Calculated properties

1. Ti₄AuAsC₂ (P-6m2): MACE-MPA-0 (machine-learned potential) unit cell volume 109.1 Å³, number of formula units Z 1, volume per atom 13.64 Å³
2. MgPb₂SnS₄ (C2/m): LDA volume of the unit cell (16 atoms) 360.2 Å³